First-principles data

La2Pd6As (R-3m) / DFT-r2SCAN / interband ε2 (3 eV) 13 / interband ε2 (5 eV) 8.6
Ba2InSbAs (P21/m) / r2SCAN+rVV10 / interband ε2 (3 eV) 11 / interband ε2 (5 eV) 6.9